Simulation summary

r²SCAN+rVV10 run on In2MoO6 (P42/mnm, tetragonal) finished: atomic volume = 12.2 Å³ per atom
r²SCAN+U+rVV10 run on Cs2PbNiBr6 (Fm-3m, cubic) finished: energy above the convex hull = 34 meV per atom, density = 5.02 g/cm3, energy of formation including the spin-orbit interaction = -1.317 eV atom⁻¹